Simulation summary

Cs2CN2 [Immm, no. 71] was studied in r2SCAN+rVV10, where its electric field gradient (EFG) Vzz at nitrogen nuclei equals -0.56 ×10²¹ V/m², its EFG asymmetry parameter η at the N site equals 0.34, its N quadrupolar coupling constant CQ (absolute value) equals 0.277 MHz and its highest ν_NQR(N) equals 0.231 MHz. NiNbO4 [C2/m] was studied in r2SCAN+U, where its electric field gradient (EFG) Vzz at nickel nuclei equals -3.73 ×10²¹ V/m², its EFG asymmetry parameter η at the Ni site equals 0.54, its Ni quadrupolar coupling constant CQ (absolute value) equals 14.6 MHz, its highest ν_NQR(Ni) equals 7.65 MHz, its electric field gradient (EFG) Vzz at niobium nuclei equals 4.91 ×10²¹ V/m² and its EFG asymmetry parameter η at the Nb site equals 0.13. BaZn2 [C2/m, no. 12] was studied in r²SCAN, where its electric field gradient (EFG) Vzz at barium nuclei equals -4.15 ×10²¹ V/m², its EFG asymmetry parameter η at the Ba site equals 0.26, its Ba quadrupolar coupling constant CQ (absolute value) equals 23.7 MHz and its highest ν_NQR(Ba) equals 12.0 MHz. Y2Cu [Pnma] was studied in r²SCAN, where its electric field gradient (EFG) Vzz at copper nuclei equals -3.64 ×10²¹ V/m², its EFG asymmetry parameter η at the Cu site equals 0.77, its Cu quadrupolar coupling constant CQ (absolute value) equals 19.4 MHz and its highest ν_NQR(Cu) equals 10.6 MHz. SnGeSiO6 [P312] was studied in r²SCAN, where its electric field gradient (EFG) Vzz at silicon nuclei equals 0.42 ×10²¹ V/m², its EFG asymmetry parameter η at the Si site equals 0.00, its electric field gradient (EFG) Vzz at oxygen nuclei equals -11.2 ×10²¹ V/m², its EFG asymmetry parameter η at the O site equals 0.36, its O quadrupolar coupling constant CQ (absolute value) equals 6.90 MHz and its highest ν_NQR(O) equals 2.02 MHz. Within r²SCAN, Ca3AgAu6Ge4 [Imm2] is found to have an electric field gradient (EFG) Vzz at silver nuclei of 7.69 ×10²¹ V/m² and an EFG asymmetry parameter η at the Ag site of 0.81. PtSbAs [P2_1/c, no. 14] was studied in r²SCAN, where its electric field gradient (EFG) Vzz at antimony nuclei equals 10.4 ×10²¹ V/m², its EFG asymmetry parameter η at the Sb site equals 0.48, its Sb quadrupolar coupling constant CQ (absolute value) equals 137 MHz, its highest ν_NQR(Sb) equals 39.4 MHz, its electric field gradient (EFG) Vzz at arsenic nuclei equals 6.32 ×10²¹ V/m² and its EFG asymmetry parameter η at the As site equals 0.32. Within r2SCAN+rVV10, RbPbZnBr5 [C2/c, no. 15] is found to have an electric field gradient (EFG) Vzz at zinc nuclei of -1.27 ×10²¹ V/m², an EFG asymmetry parameter η at the Zn site of 0.45, a Zn quadrupolar coupling constant CQ (absolute value) of 3.76 MHz and a highest ν_NQR(Zn) of 1.09 MHz. Y6PdSi2 [P-62m] was studied in r²SCAN, where its electric field gradient (EFG) Vzz at palladium nuclei equals 10.6 ×10²¹ V/m², its EFG asymmetry parameter η at the Pd site equals 0.00, its Pd quadrupolar coupling constant CQ (absolute value) equals 170 MHz, its highest ν_NQR(Pd) equals 50.9 MHz, its electric field gradient (EFG) Vzz at silicon nuclei equals 1.09 ×10²¹ V/m² and its EFG asymmetry parameter η at the Si site equals 0.00. Ca3Mg2Ag6 [Im-3m] was studied in r²SCAN, where its electric field gradient (EFG) Vzz at calcium nuclei equals 1.46 ×10²¹ V/m², its EFG asymmetry parameter η at the Ca site equals 0.00, its Ca quadrupolar coupling constant CQ (absolute value) equals 1.45 MHz, its highest ν_NQR(Ca) equals 0.310 MHz, its electric field gradient (EFG) Vzz at magnesium nuclei equals 1.67 ×10²¹ V/m² and its EFG asymmetry parameter η at the Mg site equals 0.00. Ag2CdSiTe3Se [Cm, no. 8] was studied in r2SCAN+rVV10, where its electric field gradient (EFG) Vzz at selenium nuclei equals 24.4 ×10²¹ V/m² and its EFG asymmetry parameter η at the Se site equals 0.35. Y2CoRhGa4 [Amm2] was studied in r²SCAN, where its electric field gradient (EFG) Vzz at cobalt nuclei equals 1.48 ×10²¹ V/m², its EFG asymmetry parameter η at the Co site equals 0.10, its Co quadrupolar coupling constant CQ (absolute value) equals 15.1 MHz, its highest ν_NQR(Co) equals 3.23 MHz, its electric field gradient (EFG) Vzz at rhodium nuclei equals -4.46 ×10²¹ V/m² and its EFG asymmetry parameter η at the Rh site equals 0.02.